amorphous aluminum-hafnium-oxygen (25 at.% Al, 12.5 at.% Hf and 62.5 at.% O), S-for-Al substitution; HSE (remark: this method missed its lab check; a learned potential made the glass; often inside a band); trap level σ over sites (vertical transition +2 → +3, energies from Ev) 0.13 eV